{"formula": "Ba3SbO", "sg": "Pm-3m", "xc": "r²SCAN+rVV10", "Ba 5p orbital occupancy per atom": 5.9, "band center ε_5p − EF of occupied Ba states [eV]": -14.70, "Sb 5s orbital occupancy per atom": 1.8, "band center ε_5s − EF of occupied Sb states [eV]": -9.38, "Sb 5p orbital occupancy per atom": 4.7, "band center ε_5p − EF of occupied Sb states [eV]": -2.66}
{"formula": "Cs3LaCl6", "sg": "C2/c", "xc": "r²SCAN+rVV10", "Cs 5p orbital occupancy per atom": 6.0, "DOS-weighted average of E − E_VBM over occupied Cs 5p states [eV]": -5.88, "La 5d orbital occupancy per atom": 1.6, "La 4f orbital occupancy per atom": 0.2, "DOS-weighted average of E − E_VBM over occupied La 4f states [eV]": -0.54, "Cl 3p orbital occupancy per atom": 5.6}
{"formula": "Bi4CoFe3O12", "sg": "P1", "xc": "r²SCAN+U", "Bi 6s orbital occupancy per atom": 1.8, "DOS-weighted average of E − E_VBM over occupied Bi 6s states [eV]": -8.41, "Bi 6p orbital occupancy per atom": 1.3, "DOS-weighted average of E − E_VBM over occupied Bi 6p states [eV]": -3.64, "Co 3d orbital occupancy per atom": 6.8, "DOS-weighted average of E − E_VBM over occupied Co 3d states [eV]": -4.67}
{"formula": "Pu2MnSi2", "sg": "C2/m", "xc": "DFT-r2SCAN", "Si 3p orbital occupancy per atom": 2.8, "band center ε_3p − EF of occupied Si states [eV]": -2.62}
{"formula": "SmMg2H7", "sg": "P41212", "xc": "DFT-r2SCAN", "Sm 5d orbital occupancy per atom": 2.2, "DOS-weighted average of E − E_VBM over occupied Sm 5d states [eV]": -2.62, "H 1s orbital occupancy per atom": 1.4, "DOS-weighted average of E − E_VBM over occupied H 1s states [eV]": -2.84}
{"formula": "Ba2Pd4ZnSb3", "sg": "P-4m2", "xc": "DFT-r2SCAN", "Sb 5s orbital occupancy per atom": 1.7, "band center ε_5s − EF of occupied Sb states [eV]": -9.63, "Sb 5p orbital occupancy per atom": 3.9, "band center ε_5p − EF of occupied Sb states [eV]": -2.98}
{"formula": "SrRhPt2Ga4", "sg": "R-3m", "xc": "DFT-r2SCAN", "Rh 4d orbital occupancy per atom": 8.4, "band center ε_4d − EF of occupied Rh states [eV]": -2.76, "Pt 5d orbital occupancy per atom": 9.0, "band center ε_5d − EF of occupied Pt states [eV]": -3.83, "Ga 4s orbital occupancy per atom": 1.2, "band center ε_4s − EF of occupied Ga states [eV]": -6.81}
{"formula": "Ba4Cu", "sg": "Cmce", "xc": "r²SCAN+rVV10", "Ba 5p orbital occupancy per atom": 6.0, "band center ε_5p − EF of occupied Ba states [eV]": -14.53, "Cu 3d orbital occupancy per atom": 9.9, "band center ε_3d − EF of occupied Cu states [eV]": -2.98}